First-principles data

Within DFT-r2SCAN, zinc-blende Si₀.₅Ge₀.₅ (+2.4% shear strain between [001] and [110]) is found to have a ⟨dNN⟩ of 2.387 Å, a smallest first-neighbour distance of silicon of 2.387 Å and a largest Si–ligand distance in the first coordination shell of 2.415 Å.